formula; space group; functional; result
InCa₃N; Pm3̄m, #221; DFT (r2SCAN); "energy above hull 52 meV/atom; cohesive energy 3.46 eV/atom; states at Fermi level 0.59 per eV per atom; unenhanced Sommerfeld coefficient 7.00 mJ/(mol K²); density 3.46 g/cm³"
Fe₃W₄; P6/mmm, #191; DFT (r2SCAN); "energy above hull 162 meV/atom; cohesive energy 6.39 eV/atom; states at Fermi level 0.93 per eV per atom; unenhanced Sommerfeld coefficient 15.26 mJ/(mol K²); density 15.51 g/cm³; formation energy with spin-orbit coupling 0.164 eV/atom"
Pt₇Ni₄Fe; P1̄, #2; DFT (r2SCAN); "energy above hull 59 meV/atom; cohesive energy 5.39 eV/atom; states at Fermi level 0.82 per eV per atom; unenhanced Sommerfeld coefficient 23.0 mJ/(mol K²); density 16.72 g/cm³; formation energy with spin-orbit coupling -0.130 eV/atom"
GaZn₆Au₅; Cmmm, #65; DFT (r2SCAN); "energy above hull 63 meV/atom; cohesive energy 2.55 eV/atom; states at Fermi level 0.22 per eV per atom; unenhanced Sommerfeld coefficient 6.1 mJ/(mol K²); density 12.77 g/cm³; formation energy with spin-orbit coupling -0.162 eV/atom"
Pa₃B₂C₄; Immm, #71; DFT (r2SCAN); "energy above hull 0.0 meV/atom; cohesive energy 7.52 eV/atom; states at Fermi level 0.41 per eV per atom; unenhanced Sommerfeld coefficient 8.73 mJ/(mol K²); density 10.94 g/cm³; formation energy with spin-orbit coupling -0.661 eV/atom"
Ba2FePtO6; R-3m; r2SCAN+U; "energy above hull 10 meV/atom; states at Fermi level 0.33 per eV per atom; unenhanced Sommerfeld coefficient 7.7 mJ/(mol K²); density 7.52 g/cm³; formation energy with spin-orbit coupling -2.024 eV/atom"
Sn₃CuNi₁₂; P4/mmm, #123; DFT (r2SCAN); "energy above hull 36 meV/atom; cohesive energy 4.41 eV/atom; states at Fermi level 0.79 per eV per atom; unenhanced Sommerfeld coefficient 29.8 mJ/(mol K²); density 9.63 g/cm³; formation energy with spin-orbit coupling -0.064 eV/atom"
LaMgAg2; Fm-3m; DFT (r2SCAN); "energy above hull 24 meV/atom; cohesive energy 3.10 eV/atom; states at Fermi level 1.10 per eV per atom; unenhanced Sommerfeld coefficient 10.32 mJ/(mol K²); density 6.65 g/cm³"